Computed values

| Crystal | Space group | Case | Functional | Result |
|---|---|---|---|---|
| Y2FeCuC | P4/mmm | - | r²SCAN + spin-orbit coupling | orbital moment of Cu for c-axis magnetisation -0.003 Bohr magnetons; m_orb(Cu) for M ∥ a -0.001 Bohr magnetons |
| InGa4P4As | R3m | (11-20) facet, slab thickness = 5.9 Å | DFT-HSE06 | ⟨dNN⟩ 2.371 Å; extent of the slab's atomic coordinates along the surface normal 4.638 Å; closest atom–atom distance 2.324 Å |